DFT results

Formula  Space group  Functional  Molar heat capacity at constant volume at 50 K [J/(mol K)]  Molar heat capacity at constant volume at 100 K [J/(mol K)]  Molar heat capacity at constant volume at 200 K [J/(mol K)]  Molar heat capacity at constant volume at 298 K [J/(mol K)]  Molar heat capacity at constant volume at 600 K [J/(mol K)]  Molar heat capacity at constant volume at 1000 K [J/(mol K)]
MgMn2Te4  Fd-3m  r²SCAN+rVV10  77.7  128.8  159.6  167.3  172.9  174.3
A15 Nb3Si  -  r2SCAN  24.4  61.2  86.8  93.6  98.0  99.2
tetragonal Ti3Pt4Sb4  I-42m, tetragonal  r2SCAN  81  176  241  258  271  273
monoclinic CoV2O6  -  r²SCAN+U  21.6  65.7  128.7  162.9  203.4  216.0
monoclinic Cd2Ge2AsP3  C2, monoclinic  r2SCAN  56.0  108.0  161.6  180.8  194.4  197.6
monoclinic YMoN3  C2/c, monoclinic  r2SCAN  15.0  40.0  73.5  91.5  113.0  120.0
SnMoO4  I41md  r2SCAN  10.8  39.6  87.0  112.8  138.6  145.2
orthorhombic Ca3Se2S  Immm, orthorhombic  r²SCAN+rVV10  36.0  93.0  130.8  141.0  147.6  148.8
cubic TaRuAs  F-43m, cubic  r2SCAN  15.3  43.2  64.2  69.6  73.5  74.4
RbCdPO4  P21/m  r2SCAN  40.6  74.2  107.8  128.1  156.8  167.3
tetragonal Cu2MnInS4  I-42m, tetragonal  r2SCAN  55.2  110.4  164.8  182.4  195.2  197.6
MgGeTeO6  P-31c  r2SCAN  13.5  48.6  115.2  156.6  202.5  216.0
rhombohedral La2CoMnO6  -  r²SCAN+U  35  89  164  200  235  244
CsH3P2O6  P-1  r2SCAN  52  86  132  164  228  264
trigonal In4Sb2S9  P-3c1, trigonal  r2SCAN  118  236  326  351  368  372
beta-Ti2Se  -  r2SCAN  11.1  37.8  61.5  68.4  73.2  74.1